RbV2MoO8 (P-1, triclinic) / r2SCAN+U shifted to the HSE06 gap / static refractive index n(0): 2.17 / high-frequency relative permittivity: 4.71 / index of refraction n for 589 nm light: 2.20 / optical anisotropy Δn in the long-wavelength limit: 0.165 / birefringence value (Δn) at λ = 589 nm: 0.380 / energy at which direct absorption first reaches 1 per micrometre: 1.43 eV
TlPbMnBr5 (C2/c) / r2SCAN+U+rVV10 shifted to the HSE06 gap / static refractive index n(0): 2.01 / high-frequency relative permittivity: 4.04 / index of refraction n for 589 nm light: 2.09 / optical anisotropy Δn in the long-wavelength limit: 0.053 / birefringence value (Δn) at λ = 589 nm: 0.060 / Abbe coefficient: 18